Simulation summary

B3GaInSb5 in Cm, no. 8 by PET-MAD-S 1.6 (machine-learned potential) → unit cell volume 452.8 Å³, number of formula units Z 2
GeO4Sn in I-4m2, no. 119 by r2SCAN meta-GGA → unit cell volume 144.6 Å³, number of atoms in the cell 12
GaO6Sc2Ti in P63/mmc, no. 194 by r2SCAN+U → unit cell volume (20 atoms) 276.2 Å³
Nb2S in C2/m, no. 12 by r2SCAN meta-GGA → unit cell volume 424.3 Å³, number of formula units Z 8
Cl6Li2Te in P42/mnm, no. 136 by r2SCAN+rVV10 → unit cell volume (Z = 2) 410.9 Å³, volume per atom 22.83 Å³
AlAsIn3P3 in Amm2, no. 38 by PET-MAD-S 1.6 (machine-learned potential) → unit cell volume 399.6 Å³, number of atoms in the cell 16
Ca4Ga2HN3 in P4mm, no. 99 by r2SCAN+rVV10 → unit cell volume (Z = 1) 154.4 Å³
RhSi2Sm2 in C2/m, no. 12 by r2SCAN meta-GGA → unit cell volume 413.6 Å³, number of formula units Z 4
AgAu2Sn4 in R-3m, no. 166 by OFR2 → unit cell volume (hexagonal axes) 492.6 Å³, number of formula units Z 3, volume per atom 23.46 Å³
MnFePd6 in P4/mmm by DFT (PBEsol) → unit cell volume (8 atoms) 113.4 Å³
CoGa2 in Fm-3m, no. 225 by r2SCAN meta-GGA → unit cell volume (12 atoms) 175.8 Å³, volume per atom 14.65 Å³
NbCd3 in Pm-3m by MS0 → unit cell volume 76.96 Å³, number of atoms in the cell 4